formula; symmetry; theory; result
AgScV2O7; C2; r2SCAN shifted to the HSE06 gap; "long-wavelength refractive index 2.12; optical permittivity ε_opt 4.50; index of refraction at 589 nm 2.21; Δn(λ → ∞) 0.170; birefringence at a wavelength of 589 nm 0.202; V-number 16"
Ca₅In₂As₆; Pbam; r2SCAN+rVV10 shifted to the HSE06 gap; "long-wavelength refractive index 3.18; optical permittivity ε_opt 10.1; index of refraction at 589 nm 3.68; Δn(λ → ∞) 0.292; birefringence at a wavelength of 589 nm 0.362; threshold energy for direct absorption of 1 per micrometer 1.46 eV"